Calculated properties

DFT-PBEsol predicts that FeTi4Sb2 [I4/mcm, tetragonal] has a cell volume (28 atoms) of 499.8 Å³. DFT-PBEsol predicts that BaFrF3 [Pm-3m, cubic] has a unit-cell volume of 127.5 Å³ and a number of formula units Z of 1. DFT-r2SCAN gives Ir4Mn [P21/c, monoclinic] a unit cell volume (20 atoms) of 281.0 Å³. DFT-PBEsol predicts that Pd2PtCo [I-4m2, tetragonal] has a conventional cell volume of 110.5 Å³ and a number of atoms in the cell of 8. DFT-r2SCAN predicts that Ga2Li [Fm-3m, cubic] has a volume of the conventional unit cell (12 atoms) of 204.7 Å³ and a volume per atom of 17.06 Å³. DFT-PBE gives In2CS [R3m, rhombohedral] a unit-cell volume (hexagonal axes) of 260.1 Å³, a number of atoms in the cell of 12 and a volume per atom of 21.67 Å³. DFT-PBEsol gives Zr5C4N [Immm, orthorhombic] a volume of the unit cell (Z = 2) of 251.0 Å³ and a volume per atom of 12.55 Å³. r²SCAN+rVV10 gives NpSc3Tl3Se8 [R-3m, rhombohedral] a unit cell volume (hexagonal axes) of 1246 Å³ and a number of atoms in the cell of 45. r²SCAN+U predicts that V2FeAg3O8 [C2/c, monoclinic] has a volume of the unit cell of 718.5 Å³ and a number of atoms in the cell of 56. r²SCANh predicts that NbIrTi6Hf16O48 [Cmmm, orthorhombic] has a unit cell volume (144 atoms) of 1706 Å³. DFT-r2SCAN gives IrOsVMg [Pmma, orthorhombic] a unit cell volume of 113.2 Å³ and a number of formula units Z of 2. r²SCAN+rVV10 gives ScAg3Sb2 [P4mm] a unit-cell volume of 254.6 Å³ and a number of formula units Z of 2. HISS gives ordered In0.8Al0.2N [R3m, rhombohedral] a unit-cell volume (hexagonal axes, 30 atoms) of 424.2 Å³. SevenNet-0 (machine-learned potential) gives pyrochlore Bi2Sn2O7 [Fd-3m] a unit cell volume of 1238 Å³ and a number of atoms in the cell of 88. PET-OMAD-S (machine-learned potential) predicts that CaMgS2 [P4/mmm] has a cell volume V of 80.31 Å³, a number of atoms in the cell of 4 and a volume per atom of 20.08 Å³. MACE-MPA-0 (machine-learned potential) predicts that Ge2N2O [Cmc21, orthorhombic] has a unit cell volume of 283.1 Å³, a number of formula units Z of 4 and a volume per atom of 14.16 Å³. r²SCAN+rVV10 predicts that GaPSe2S2 [C2, monoclinic] has a volume of the unit cell (Z = 2) of 287.5 Å³. DFT-r2SCAN gives Mn5Fe [Cmmm] (remark: doubtful: the run may have ended in a false, metastable or unconverged electronic or spin state) a unit cell volume of 155.7 Å³ and a number of formula units Z of 2. PET-MAD-S 1.6 (machine-learned potential) predicts that W5V3 [Im-3m, cubic] has a cell volume of 239.8 Å³ and a number of atoms in the cell of 16. r²SCAN+rVV10 gives Sc4Se5 [C2/m, monoclinic] a unit cell volume of 805.7 Å³ and a number of atoms in the cell of 36. DFT-r2SCAN predicts that CsLiS [P-6m2] has a cell volume V of 82.93 Å³ and a number of atoms in the cell of 3. DFT-r2SCAN predicts that ZrBa4As4 [P21/c, monoclinic] has a unit cell volume (36 atoms) of 1325 Å³ and a volume per atom of 36.80 Å³. PET-OMat-S (machine-learned potential) predicts that Sr2TiVO6 [P4/mmm] has a unit cell volume (Z = 1) of 121.0 Å³. DFT-PBEsol gives ordered Sn0.25Ge1.75C [Cm, monoclinic] a unit cell volume (24 atoms) of 383.0 Å³ and a volume per atom of 15.96 Å³.